At the PBE+D3(BJ) level, a sheet of 2H-TaS2 (P63/mmc) (1 layer) shows a cleavage energy of 0.5 J/m².

According to DFT-PBEsol, TaWMo₂ (Cmm2) has a volume per atom of 16 A^3/atom.

At the DFT (r2SCAN) level, LuPaO₄ (P4/mmm) shows a ρ of 10.38 g/cm3, an energy relative to the most stable decomposition products of -126 meV per atom and a crystal binding energy relative to isolated atoms of 7.66 eV atom⁻¹.

At the DFT (r2SCAN) level, NaCuI₂ (I4̄2d) shows a net spin moment of 0.0 μB per atom.

At the rVV10 level, YBi₂O₄Cl (P4/mmm) shows a theoretical smallest direct gap of 1.458 eV.

According to DFT-PBE, GaB₂N₂P (I4̄m2) (+3.6% biaxial strain in the (001) plane) has a conduction-band effective mass of 0.43 m0.

At the DFT-PBEsol level, LiSbO₃ (R3̄) (on the lattice of LiBiO3) shows a static dielectric constant of 14.

According to r²SCAN+rVV10, Li₂PbI₄ (I4/mmm) has a ρ of 5.06 g/cm3, an energy relative to the most stable decomposition products of 50 meV per atom and a crystal binding energy relative to isolated atoms of 2.78 eV atom⁻¹.

At the DFT (r2SCAN) level, CsRe₂P₂ (I4/mmm) shows a ρ of 8.33 g/cm3, a crystal binding energy relative to isolated atoms of 4.84 eV atom⁻¹ and a DOS(EF) of 0.50 per eV per atom.

According to PET-MAD-S 1.6 (machine-learned potential), MgZnSe₂ (P4̄m2) has a bulk modulus B0 of 54 GPa.

At the r²SCAN+rVV10 level, ZrTi₂Cl₆ (P3̄1m) shows a theoretical Eg (direct) of 0.81 eV.

According to vdW-DF-cx, Zn2TeSe (P-4m2) has an E_mix (ref. ZnSe and ZnTe, both F4̄3m) of 21.69 meV per atom.